DFT results

Formula & Space group & Functional & Remark & Result \\
\hline
B5N2As3 & Imm2 & PET-MAD-S 1.6 (machine-learned potential) & - & cell volume 204.4 Å³; number of atoms in the cell 20; volume per atom 10.22 Å³ \\
Ga3PAsSb & C222_1 & PET-OMAD-S (machine-learned potential) & - & cell volume 562.8 Å³; number of formula units Z 4 \\
Y4CSe2 & Cmmm & PET-OMAD-S (machine-learned potential) & - & cell volume (14 atoms) 341.2 Å³ \\
PtNiRu2 & P4/mmm & vdW-DF3-opt1 & - & cell volume (4 atoms) 52.98 Å³ \\
Ba3ZrO5 & Immm & r2SCAN & - & cell volume 325.8 Å³; number of atoms in the cell 18; volume per atom 18.10 Å³ \\
KRhS2 & P-3m1 & AM05 & - & cell volume (Z = 1) 79.47 Å³ \\
TlFeBr3 & Imma & r2SCAN+U+rVV10 & - & cell volume 556.2 Å³; number of atoms in the cell 20; volume per atom 27.81 Å³ \\
RbTaO3 & Amm2 & r2SCAN & - & cell volume 132.8 Å³; number of atoms in the cell 10 \\
ordered GaSe0.75S0.25 & P6_3mc & rev-vdW-DF2 & - & cell volume (16 atoms) 386.5 Å³ \\
Ga6BAs7 & R3m & GFN1-xTB (tight binding) & - & cell volume (hexagonal axes) 941.9 Å³; number of atoms in the cell 42 \\
Li2AgAuTiS4 & I222 & rev-vdW-DF2 & - & cell volume 366.8 Å³; number of formula units Z 2 \\
BaFe2TiO6 & P3m1 & r2SCAN+U & - & cell volume (80 atoms) 952.8 Å³ \\
YbMg2RuH8 & P-3m1 & r2SCAN & - & cell volume (Z = 1) 112.0 Å³ \\
corundum-type Ti2O3 & R-3c & r2SCAN & - & cell volume (hexagonal axes) 309.4 Å³; number of atoms in the cell 30; volume per atom 10.31 Å³ \\
BaBiBS4 & P2_1/m & r2SCAN & - & cell volume (14 atoms) 325.9 Å³ \\
MgMn3AuSn & R3m & SevenNet-0 (machine-learned potential) & not the ground state; doubtful: it relaxed to a cell whose proportions differ from the given one's by over 8% & cell volume (hexagonal axes) 320.4 Å³; number of atoms in the cell 18 \\